Computed values

Compound; Space group; Case; Functional; Theoretical band gap Eg [eV]; observed
NaAgIn2Se4; R-3m; -; r2SCAN meta-GGA; 0.5; -
MgZn3Se2Te2; P3m1; -; evGW0@r²SCAN; 1.9; -
copper indium nitride Cu6In2N; Fm-3m; -; r2SCAN meta-GGA; 0.0; -
zinc chromium iridium oxide ZnCrIrO6; P4_2nm; -; r2SCAN meta-GGA; 0.0; -
Ca-Rh compound Ca2Rh; Pnma; -; HISS; 0.0; -
lithium bismuth bromide Li3BiBr6; C2; -; HSE06 hybrid DFT; 4.1; -
CrV2CN2; Fmmm; (001) plane strained biaxially by -0.5%; HSE06 hybrid DFT; 0.0; -
scandium silver selenide ScAgSe2; P-3m1; under biaxial strain of +2.25% in the (10-10) plane, other dimensions fixed; r2SCAN meta-GGA; 1.1; -
rhombohedral Bi; R-3m; +1.5% [1-100] uniaxial strain; HSE06 hybrid DFT; 0.0; unstrained Bi (R-3m): smallest direct gap 0.01 eV (0 K, L-point gap of a semimetal, indirect band overlap)
tin telluride SnTe; Pnma; -; G0W0 with spin-orbit coupling; 0.5; SnTe (Fm-3m): band gap 0.18 eV
cesium potassium beryllium bromide CsKBe2Br6; Cm; (100) plane strained biaxially by +0.75%; DFT (PBEsol); 4.3; -
CdInPS; R3m; -; HSE06 hybrid DFT; 1.6; -
HgCN2; P2_1/c; 2 GPa; Hartree-Fock; 10.0; -
lead zinc tin selenide Pb2ZnSnSe4; R-3m; -; HSE06 hybrid DFT; 0.3; -
YRuRhSn; F-43m; (110) surface, 9.2 Å film; HSE06 hybrid DFT; 0.0; -
BiPtTe; Pmn21; -; r²SCAN+rVV10; 0.0; BiPtTe (pyrite type): band gap 0 eV (a metal, no gap)
cerium protactinium uranium nitride Ce2PaUN4; P2/m; -; HSE06 hybrid DFT; 0.0; -
titanium copper germanide Ti2CuGe; P4/mmm; (001) plane strained biaxially by -1%; HSE06 hybrid DFT; 0.0; -
LiZnF4; P21/c; -; HSE06 hybrid DFT; 1.6; -
antifluorite K2S; -; -; B3LYP; 3.6; -
Ag-Al compound Ag4Al3; C2/m; (001) facet, 13.0 Å thick film; HSE12s; 0.0; -
SnMoO4; Cmmm; -; HSE06 hybrid DFT; 1.1; -
tantalum tungsten molybdenum carbide Ta2WMoC4; Amm2; -; HSE06 hybrid DFT; 0.0; -
GaAl2B2P5; R3m; constrained to the GaAl2B2As5 lattice; evGW0@r²SCAN; 1.7; -
SiAsSe; C2/m; -; HSE06 hybrid DFT; 1.6; -
palladium silver hydride Pd4Ag3H3; R-3m; -; r²SCAN+rVV10; 0.0; -
Ag2CuAsS4; Aem2; -; mTASK; 0.0; -
Cs4ZnSnSb2Te2; Pccm; -; HSE06 hybrid DFT; 1.4; -
Co2CrTi3(PO4)6; R3; -; HSE06 hybrid DFT; 1.5; -
tantalum titanium selenide TaTi2Se6; C2/m; under biaxial strain of -3.6% in the (001) plane, other dimensions fixed; r²SCAN+D3(BJ); 0.0; -
barium copper titanium sulfide BaCu2TiS4; P222_1; -; HSE06 hybrid DFT; 2.2; -
In2Ga5Sn2; C2/m; -; r2SCAN meta-GGA; 0.0; -